Simulation summary

Q: What does r²SCAN+rVV10 give for Pt$_{5}$Se$_{8}$Te$_{2}$ in P3m1?
A: The cell volume V is 325.6 Å³ and the number of formula units Z is 1.

Q: What does r2SCAN meta-GGA give for C40 tantalum disilicide in P6$_{4}$22?
A: The cell volume V (9 atoms) is 129.7 Å³ and the volume per atom is 14.41 Å³.

Task: estimate the HSE06 hybrid DFT result for Al$_{3}$SiCP$_{2}$N in Cm.
Answer: unit cell volume 468.8 Å³ and number of atoms in the cell 32

Task: estimate the GFN1-xTB (tight binding) result for Ge$_{7}$Si in Cm.
Answer: unit-cell volume 384.8 Å³ and number of formula units Z 2

Q: What does r²SCAN+rVV10 give for Na4OCl2 in I4/mmm?
A: The unit cell volume (14 atoms) is 265.4 Å³ and the volume per atom is 18.96 Å³.

Task: estimate the DFT (PBEsol) result for Pd$_{4}$Pt$_{4}$Si$_{3}$Ge in I4mm.
Answer: cell volume V 359.5 Å³ and number of formula units Z 2

Task: estimate the r2SCAN meta-GGA result for Ba2PdSbO6 in Fm-3m.
Answer: unit cell volume 550.8 Å³, number of formula units Z 4 and volume per atom 13.77 Å³

Task: estimate the DFT (PBEsol) result for intermetallic MnFeNi in Pmmm (remark: doubtful).
Answer: conventional cell volume 62.69 Å³ and number of formula units Z 2

Task: estimate the HSEsol result for Si$_{6}$O$_{11}$S$_{2}$ in C2.
Answer: unit cell volume 616.0 Å³ and number of formula units Z 2

Q: What does r²SCAN+D3(BJ) give for AlSe2 in P-1?
A: The cell volume V is 155.3 Å³ and the number of formula units Z is 2.

Q: What does DFT-LDA give for Sr$_{4}$SbAs in P4/mmm?
A: The unit cell volume is 207.4 Å³ and the number of formula units Z is 1.

Q: What does r²SCAN+SOC give for the tantalum tungsten vanadium carbide TaWVC$_{3}$ in R3?
A: The unit cell volume (hexagonal axes, Z = 3) is 187.3 Å³.

Q: What does MACE-MPA-0 (machine-learned potential) give for TiNiCuZn in P4mm?
A: The conventional cell volume (Z = 1) is 53.75 Å³.

Task: estimate the r²SCAN+D4 result for (C$_{3}$H$_{3}$N$_{3}$)$_{2}$(I$_{2}$) in P$\bar{1}$.
Answer: volume of the conventional unit cell 298.0 Å³ and number of atoms in the cell 20

Q: What does MACE-MPA-0 (machine-learned potential) give for Ge$_{2}$STe in R3m?
A: The conventional cell volume (hexagonal axes) is 296.4 Å³, the number of formula units Z is 3 and the volume per atom is 24.70 Å³.

Q: What does PBE+D3 give for IrS2 in Pnma?
A: The unit cell volume is 397.2 Å³ and the number of formula units Z is 8.

Task: estimate the r2SCAN meta-GGA result for Hf6Fe5Cu in Immm.
Answer: cell volume (Z = 2) 376.3 Å³

Task: estimate the r²SCAN+rVV10 result for WPt4S7Se3 in P3m1.
Answer: unit-cell volume 295.4 Å³, number of atoms in the cell 15 and volume per atom 19.69 Å³

Task: estimate the DFT (PBE) result for intermetallic Li$_{2}$TiZn$_{3}$ in P4/mmm.
Answer: unit cell volume (Z = 1) 90.00 Å³

Task: estimate the PET-OMAD-S (machine-learned potential) result for anatase TiO2 in I41/amd.
Answer: unit cell volume (12 atoms) 135.5 Å³ and volume per atom 11.30 Å³

Task: estimate the vdW-DF2 result for scheelite-type strontium molybdate in I4$_{1}$/a.
Answer: unit-cell volume (24 atoms) 375.6 Å³

Q: What does r2SCAN meta-GGA give for Bi2TeS3 in P1?
A: The unit cell volume is 370.3 Å³ and the number of formula units Z is 2.

Q: What does r2SCAN meta-GGA give for the calcium platinum silicide Ca$_{2}$Pt$_{2}$Si in C2/c?
A: The unit cell volume (20 atoms) is 413.0 Å³ and the volume per atom is 20.65 Å³.

Task: estimate the DFT (PBEsol) result for BiSbSeTe$_{2}$ in Imm2.
Answer: cell volume (Z = 4) 596.1 Å³